Computed values

half-Heusler NbCoSb in F-43m
functional: r²SCAN
density: 8.64 g/cm³
energy above competing phases: 159 meV/atom
cohesive energy: 4.76 eV/atom
states at Fermi level: 1.14 per eV per atom
experiment: density 8.844 g/cm³ (half-Heusler, polycrystal, from lattice constant, hot pressed at 900 C, X-ray density)